{"compound": "monoclinic CsRbKAt3", "space_group": "C2/m", "method": "N12", "ΔE_mix vs. P-3m1 CsK2At3 and P-3m1 CsRb2At3 [meV/atom]": 1.791}